Computed values

r2SCAN+rVV10 gives AgMn₃Cl₈ (silver manganese chloride) [#12] (remark: the magnetic order is undecided) a total magnetic moment of 14.00 μB per formula unit. r2SCAN+U+rVV10 gives TlNiInCl₆ (thallium nickel indium chloride) [#149] a total magnetic moment of 0.00 μB per formula unit. hybrid DFT (HSE06) gives CuInTe2 [I-42d] a total magnetic moment of 0.00 μB per formula unit. DFT (r2SCAN) gives Mg2Ni2Sn [Immm] a total magnetic moment of 0.00 μB per formula unit. DFT (r2SCAN) gives intermetallic Ti₃MnOs₃Ir [#166] a total magnetic moment of 3.86 μB per formula unit. DFT (r2SCAN) predicts that Li₂SrNpSe₄ (lithium strontium neptunium selenide) [#10] has a total magnetic moment of 0.00 μB per formula unit. DFT (r2SCAN) gives Gd2IrGe [Amm2] a total magnetic moment of 0.09 μB per formula unit. DFT-PBEsol gives BaCoTaO₅ (barium cobalt tantalum oxide) [#15] (remark: other calculations of this phase find no net moment) a total magnetic moment of 4.0 μB per formula unit.